First-principles data

| compound | space group | case | theory | result |
|---|---|---|---|---|
| Ag2GaGeSe4 | I-4 | - | r²SCAN+rVV10 | silver 4d occupation number per atom 9.8; barycentre of the filled part of the Ag 4d band referenced to the Fermi energy -4.32 eV; gallium 4s occupation number per atom 1.1; barycentre of the filled part of the Ga 4s band referenced to the Fermi energy -8.53 eV; gallium 4p occupation number per atom 1.7; germanium 4s occupation number per atom 1.7 |
| C6H4CuN2O10 | C2/c | - | r²SCAN+U+rVV10 | principal component of the electric field gradient at the copper site -24.1 ×10²¹ V/m²; Cu-site field-gradient asymmetry parameter 0.04; magnitude of the Cu quadrupole coupling constant 128 MHz; position of the highest-frequency peak in the copper NQR spectrum 64.2 MHz; principal component of the electric field gradient at the nitrogen site -1.94 ×10²¹ V/m²; N-site field-gradient asymmetry parameter 0.65 |
| Tm5URu6 | Immm | - | r2SCAN | B_0 140 GPa |
| Mn8Rh(110) | I4/mmm | - | r2SCAN | surface formation energy 1.62 J m⁻² |
| ZrPdGe | Pnma | - | HSE06+SOC | intrinsic a-axis conductivity normalised by the relaxation time τ at 300 K 16 ×10¹⁸ per Ω m s; intrinsic a-axis conductivity normalised by the relaxation time τ at 600 K 18 ×10¹⁸ per Ω m s; intrinsic a-axis conductivity normalised by the relaxation time τ at 900 K 21 ×10¹⁸ per Ω m s; undoped electrical conductivity over relaxation time along the b axis at 300 K 28 ×10¹⁸ per Ω m s; undoped electrical conductivity over relaxation time along the b axis at 600 K 33 ×10¹⁸ per Ω m s; undoped electrical conductivity over relaxation time along the b axis at 900 K 40 ×10¹⁸ per Ω m s |
| Ta4Ru5Rh | C2/m | - | r2SCAN | 44 component of the elastic stiffness tensor in Voigt notation 124 GPa; 55 component of the elastic stiffness tensor in Voigt notation 117 GPa; 66 component of the elastic stiffness tensor in Voigt notation 143 GPa; 15 component of the elastic stiffness tensor in Voigt notation 18.0 GPa; 25 component of the elastic stiffness tensor in Voigt notation 3.6 GPa; 35 component of the elastic stiffness tensor in Voigt notation -14.8 GPa |
| Rb2CdInBr5 | Cmc21 | - | r²SCAN+rVV10 | ΔE_f -1.35 eV atom⁻¹ |
| HfZr2Rh2PdAl3 | Amm2 | - | r2SCAN | ε″ (interband, 0.5 eV) 44; ε″ (interband, 0.75 eV) 16; ε″ (interband, 1 eV) 26; ε″ (interband, 1.25 eV) 32; ε″ (interband, 1.5 eV) 30; ε″ (interband, 2 eV) 27 |
| C8H3Br2NO2 | P-1 | - | r²SCAN+rVV10 | nitrogen 2p occupation number per atom 3.9; VBM-referenced center of mass of the occupied N 2p partial DOS -5.83 eV; bromine 4p occupation number per atom 5.0; VBM-referenced center of mass of the occupied Br 4p partial DOS -2.11 eV |
| FeInUSe3 | Cmcm | - | HSE06 | theoretical energy gap for one spin direction 2.26 eV |
| ordered Y2BiSb0.5As0.5 | P2/m | - | r²SCAN+rVV10 | ε″ (interband, 3 eV) 14; ε″ (interband, 5 eV) 10 |
| NbRhGe | Pnma | (101) surface | r2SCAN | surface formation energy 2.33 J m⁻² |